NiCu4Al5 (space group #12); phonons alone in r²SCAN, at 300 K; mean free path of conduction electrons at 300 K with the r2SCAN meta-GGA 22.1 nm
ZrTaN (space group #129); phonons alone in r²SCAN, at 300 K; mean free path of conduction electrons at 300 K with the r2SCAN meta-GGA 6.6 nm
IrCuAl2 (space group #225); phonons alone in r²SCAN, at 300 K; mean free path of conduction electrons at 300 K with the r2SCAN meta-GGA 9.9 nm
L12 NbRu3; phonons alone in r²SCAN, at 300 K; mean free path of conduction electrons at 300 K with the r2SCAN meta-GGA 4.8 nm
Sc4HfN5 (space group #87); phonons alone in r²SCAN, at 300 K; mean free path of conduction electrons at 300 K with the r2SCAN meta-GGA 18.7 nm
DySc2Ru2Ir (space group #123); phonons alone in r²SCAN, at 300 K; mean free path of conduction electrons at 300 K with the r2SCAN meta-GGA 20.0 nm